[DFT (r2SCAN)] sodium yttrium selenide NaYSe2 in R-3m: r2SCAN band gap without spin-orbit coupling = 2.25 eV
[DFT (r2SCAN)] LaWB4 in Pbam: r2SCAN band gap without spin-orbit coupling = 0.33 eV